Simulation summary

crystal, symmetry, theory, result
ordered Cs₀.₅K₀.₅O, "C2/c, no. 15", r2SCAN meta-GGA, effective mass of electrons 1.01 m0
BaZn₂F₆, "C2/m, no. 12", r2SCAN meta-GGA, effective hole mass along a direction tilted 14° from the normal to the b–c plane 8.4 m0; b-axis hole effective mass 8.6 m0
ilmenite-type TiSnO3, R-3, r2SCAN+rVV10, average QTAIM charge of Ti 2.34 e; average QTAIM charge of Sn 1.43 e; average QTAIM charge of O -1.25 e
Mo3SeCl7, Cm, HSE06 hybrid DFT, magnitude of the largest Mo magnetic moment within atomic spheres 1.88 μ_B